We ran DFT-r2SCAN on AlNSc2Ti (P4/mmm) and found that its permittivity at 633 nm (ε1) is 13 and its permittivity at 633 nm (ε2) is 20.
We ran DFT-r2SCAN on Y2RhIr (Fm-3m) and found that its permittivity at 633 nm (ε1) is -8.1 and its permittivity at 633 nm (ε2) is 10.
We ran DFT-r2SCAN on Pt2Cu2Zn7 (Imm2) and found that its permittivity at 633 nm (ε1) is -10 and its permittivity at 633 nm (ε2) is 14.
We ran DFT-r2SCAN on Ca2Cu4Ga5 (Immm) and found that its permittivity at 633 nm (ε1) is -6.1 and its permittivity at 633 nm (ε2) is 19.